Computed values

1. VMgO2 (P4/mmm, #123), temperature: 300: Boltzmann equation in r2SCAN+U (remark: without scattering by spins) κ_l,avg (300 K, phonon BTE, r2SCAN+U) 34.48 W/m-K, smallest principal value of the r2SCAN+U lattice thermal conductivity tensor at 300 K 21.43 W/m-K, κ_lat anisotropy (most conductive over least conductive direction) at T = 300 K calculated with r2SCAN+U 1.9